Calculated properties

* La5Si2O12 in C2/m: r2SCAN+rVV10 N(E) within ~0.4 eV of E<sub>F</sub> 0.558 states/eV per atom
* TiRuPt in Cm, 99Ru Mössbauer spectrum: r2SCAN average Mössbauer isomer shift (IS) referenced to ruthenium metal -0.10 mm/s
* Na<sub>2</sub>CdCl<sub>4</sub> in Pbam: r2SCAN Na RMS displacement per axis at 0 K 0.080 angstrom, Cd RMS displacement per axis at 0 K 0.046 angstrom, Cl RMS displacement per axis at 0 K 0.062 angstrom
* Cu2InBSe4 in I-4: r2SCAN + spin-orbit coupling (remark: The undoped crystal's own electrons and holes change the coefficient by 10 μV/K or more up to 10¹⁸ per cm³ at 900 K, and the second set's often at heavier doping and lower temperature too. Those values hang on the gap, and on giving electrons and holes the same relaxation time. r2SCAN usually makes a gap too narrow. HSE06 gives these bands a gap of 1.63 eV) intrinsic Seebeck coefficient at 600 K -573 uV/K, intrinsic Seebeck coefficient at 900 K -381 uV/K
* cubic Sc<sub>2</sub>O<sub>3</sub>, defect pair of a H interstitial defect and an O vacancy: HSE06 (remark: the atom fills the vacancy) metastable (+2/+1) charge transition level above the VBM 1.11 eV, metastable (+2/+1) charge transition level below the CBM 4.58 eV
* La<sub>5</sub>Sn<sub>11</sub> in Immm: r2SCAN density of states at the Fermi level with spin-orbit coupling 0.46 per eV per atom
* TmAgSi in P-62m, electrons: HSE06 (PF/τ)_max (300 K) 2.5 ×10¹⁰ W/(m K² s), (PF/τ)_max (600 K) 6.5 ×10¹⁰ W/(m K² s), (PF/τ)_max (900 K) 10 ×10¹⁰ W/(m K² s)
* Ba<sub>3</sub>NTe in Cmcm: r2SCAN E<sub>f</sub> -1.13 eV/atom
* K<sub>2</sub>Sn<sub>2</sub>Se<sub>3</sub> in I2<sub>1</sub>3: r2SCAN rigidity modulus 3 GPa, Young's modulus E 7 GPa
* RbHf<sub>2</sub>Se<sub>4</sub> in C2/m: r2SCAN+rVV10 density of states at the Fermi level with spin-orbit coupling 0.34 per eV per atom
* Sc<sub>2</sub>I<sub>2</sub>Br in C2/m: r2SCAN+rVV10 hole mass 28° off the ab-plane normal 1.9 m0, hole mass along the b-axis 5.1 m0, m<sub>h</sub>* at 3° from [10−1] 9.1 m0
* NaCl(100)/Sb<sub>2</sub>Se<sub>3</sub>(100): r2SCAN+rVV10 with HSE06 band edges valence band lineup (NaCl measured from Sb<sub>2</sub>Se<sub>3</sub>) -2.22 eV, conduction band lineup (NaCl measured from Sb<sub>2</sub>Se<sub>3</sub>) 3.13 eV
* AgZnPO4 in P21/c, neutral Ag vacancy, Ag-rich: r2SCAN formation energy 1.24 eV
* CsBiGeS4 in P21/c: r2SCAN+rVV10 average electron effective mass 0.63 m0
* B20 RuSi, (100) facet, Ru-terminated, with Si beneath, from the bulk band edges: r2SCAN surface electron affinity (EA) 4.41 eV
* La<sub>2</sub>Mg<sub>3</sub>Co<sub>2</sub>Al in Cm: r2SCAN real part of the dielectric function at 633 nm 3.2, ε<sub>2</sub> at 633 nm 19